{"compound": "ZrPdAl", "space_group": "Cmcm", "method": "r2SCAN", "ρ × λ (worst axis) [×10⁻¹⁶ Ω m²]": 14.6}
{"compound": "Ca3Mg", "space_group": "#63", "method": "r2SCAN", "ρ × λ (worst axis) [×10⁻¹⁶ Ω m²]": 41.2}
{"compound": "YZrAl2", "space_group": "#47", "method": "r2SCAN", "ρ × λ (worst axis) [×10⁻¹⁶ Ω m²]": 22.7}
{"compound": "LaMgRh2Ga2", "space_group": "#164", "method": "r2SCAN", "ρ × λ (worst axis) [×10⁻¹⁶ Ω m²]": 34.3}
{"compound": "Ba5Au3", "space_group": "C2/m", "method": "r2SCAN", "ρ × λ (worst axis) [×10⁻¹⁶ Ω m²]": 47.8}
{"compound": "SrNi2Cu", "space_group": "#166", "method": "r2SCAN", "ρ × λ (worst axis) [×10⁻¹⁶ Ω m²]": 33.5, "spin polarization P of the electric current [%]": 30}
{"compound": "Ca2PdCu4Ga3", "space_group": "#115", "method": "r2SCAN", "ρ × λ (worst axis) [×10⁻¹⁶ Ω m²]": 18.1}
{"compound": "Nb4C2PS", "space_group": "#187", "method": "r2SCAN", "ρ × λ (worst axis) [×10⁻¹⁶ Ω m²]": 20.7}
{"compound": "Ca3RuC4", "space_group": "#12", "method": "r2SCAN", "ρ × λ (worst axis) [×10⁻¹⁶ Ω m²]": 363}
{"compound": "YTiN2", "space_group": "R-3m", "method": "r2SCAN", "ρ × λ (worst axis) [×10⁻¹⁶ Ω m²]": 12.1}
{"compound": "Ta4GeC2N", "space_group": "P-6m2", "method": "r2SCAN", "ρ × λ (worst axis) [×10⁻¹⁶ Ω m²]": 19.8}
{"compound": "Ca4PdAg3", "space_group": "Pmm2", "method": "r2SCAN", "ρ × λ (worst axis) [×10⁻¹⁶ Ω m²]": 26.8}
{"compound": "ScMg4", "space_group": "#87", "method": "r2SCAN", "ρ × λ (worst axis) [×10⁻¹⁶ Ω m²]": 13.7, "spin polarization P of the electric current [%]": -6}
{"compound": "Y2Ni4Ge3P", "space_group": "#99", "method": "r2SCAN", "ρ × λ (worst axis) [×10⁻¹⁶ Ω m²]": 14.1}
{"compound": "Sc2Ag8Zn", "space_group": "#12", "method": "r2SCAN", "ρ × λ (worst axis) [×10⁻¹⁶ Ω m²]": 18.3}
{"compound": "TiRh4Zn2Ge", "space_group": "P4/mmm", "method": "r2SCAN", "ρ × λ (worst axis) [×10⁻¹⁶ Ω m²]": 22.6}
{"compound": "In5Al", "space_group": "#8", "method": "r2SCAN", "ρ × λ (worst axis) [×10⁻¹⁶ Ω m²]": 11.6}
{"compound": "NdMg5Ni", "space_group": "Cmcm", "method": "r2SCAN", "ρ × λ (worst axis) [×10⁻¹⁶ Ω m²]": 40.2}
{"compound": "Sc3RhAg", "space_group": "#63", "method": "r2SCAN", "ρ × λ (worst axis) [×10⁻¹⁶ Ω m²]": 28.7, "spin polarization P of the electric current [%]": -5}
{"compound": "VNi2Pt", "space_group": "I4/mmm", "method": "r2SCAN", "ρ × λ (worst axis) [×10⁻¹⁶ Ω m²]": 15.1}
{"compound": "FeNi2", "space_group": "#141", "method": "r2SCAN", "ρ × λ (worst axis) [×10⁻¹⁶ Ω m²]": 10.7, "spin polarization P of the electric current [%]": 85}
{"compound": "LaSiF", "space_group": "Cmcm", "method": "r2SCAN", "ρ × λ (worst axis) [×10⁻¹⁶ Ω m²]": 335}
{"compound": "Cu3Sb2", "space_group": "#72", "method": "r2SCAN", "ρ × λ (worst axis) [×10⁻¹⁶ Ω m²]": 12.7}
{"compound": "LaScGa3", "space_group": "Cmcm", "method": "r2SCAN", "ρ × λ (worst axis) [×10⁻¹⁶ Ω m²]": 65.0}